compound, symmetry, functional, cell volume (10 atoms) [Å³], volume per atom [Å³]
LaRhGe3, I4mm, r²SCAN+rVV10, 196.3, 19.63